Simulation summary

compound & symmetry & method & remark & result \\
\hline
ScIn2AlN4 & Pmmm & PBE & - & unit cell volume (8 atoms) 93.19 Å³ \\
AgScSe2 & C2/m & PBEsol & doubtful: it relaxed to a cell whose proportions differ from the given one's by over 8% & unit cell volume (Z = 2) 165.6 Å³ \\
GaCoNd & Pnma & PBE & - & unit cell volume 227.9 Å³; number of formula units Z 4 \\
Al2GaScO6 & R3 & MACE-MPA-0 (machine-learned potential) & - & unit cell volume (hexagonal axes) 294.3 Å³; number of atoms in the cell 30 \\
Sn2Se & P63/mmc & BEEF-vdW & - & unit cell volume 168.8 Å³; number of formula units Z 2; volume per atom 28.13 Å³ \\
BeTa3B5 & Amm2 & r²SCAN & - & unit cell volume (18 atoms) 168.1 Å³ \\
Sc2SrS3O & Cmc21 & r²SCAN & - & unit cell volume 548.1 Å³; number of formula units Z 4; volume per atom 19.57 Å³ \\
MoHfN2O2 & C2/m & r²SCAN & - & unit cell volume (Z = 4) 331.4 Å³ \\
Ga13Cs6Ge13As8 & F-43m & r²SCAN & - & unit cell volume 3944 Å³; number of formula units Z 4 \\
Co16Mn7ReSi8 & Fm-3m & r²SCAN & - & unit cell volume (128 atoms) 1416 Å³ \\
ZnNiIrTi & I-4m2 & LDA & - & unit cell volume 102.5 Å³; number of atoms in the cell 8 \\
SnAu2Ba2As & P-6m2 & AM05 & - & unit cell volume 173.6 Å³; number of formula units Z 1 \\